Calculations on Bi2Sr5Te2S6 (P-3m1) with r2SCAN+rVV10 shifted to the HSE06 gap yield a theoretical absorption threshold measured from the band-gap energy of 0.37 eV, a lowest photon energy with direct absorption coefficient α_dir ≥ 10 μm⁻¹ of 2.37 eV, an α at 589 nm (direct transitions only) of 1.7 per μm and an ideal PCE at 0.5 μm absorber thickness (direct transitions only) of 21.2 %. With r2SCAN+rVV10 with HSE06 band edges, we obtain for a Sr dopant on an Ag site in CdAg2SiSe4 (I-42m) (in the growth that favours it most) a defect formation energy ΔHD,q (q = +1, EF = EV) of 0.62 eV and a defect formation energy ΔHD,q (q = 0, EF = EV) of 2.00 eV.